## BaPd$_{2}$Zn$_{2}$ (Fddd)
r2SCAN meta-GGA results
conventional cell volume (40 atoms): 897.6 Å³